{"formula": "K2Be2TeS4", "sg": "C2/m", "xc": "HSE06 with spin-orbit coupling", "calculated bandgap energy [eV]": 2.5}
{"formula": "CsScS2", "sg": "P63/mmc", "xc": "r²SCAN+rVV10", "calculated bandgap energy [eV]": 2.0}
{"formula": "SrICl", "sg": "P-62m", "xc": "hybrid DFT (HSE06)", "calculated bandgap energy [eV]": 4.8}
{"formula": "Zr3Rh2IrBi3", "sg": "Imm2", "xc": "r²SCAN+rVV10", "calculated bandgap energy [eV]": 1.2}
{"formula": "AlOBr", "sg": "Pca21", "xc": "hybrid DFT (HSE06)", "calculated bandgap energy [eV]": 4.3}
{"formula": "BeSc(OH)5", "sg": "Cc", "xc": "DD-r²SCANH", "calculated bandgap energy [eV]": 8.7}
{"formula": "GaAlAs2", "sg": "P3m1", "case": "+3.6% strain applied along the [0001] axis", "xc": "GW (G0W0@PBE)", "calculated bandgap energy [eV]": 1.3}
{"formula": "Nb2CS MAX phase", "sg": "P63/mmc", "measured": "band gap = 0 eV (a metal, no gap)", "xc": "DFT (PBEsol)", "calculated bandgap energy [eV]": 0.0}